{"compound": "La5Ru2Ir", "space_group": "I4/mcm", "method": "DFT-r2SCAN", "states at Fermi level with spin-orbit coupling [per eV per atom]": 0.80, "cohesive energy with spin-orbit coupling [eV/atom]": 5.10}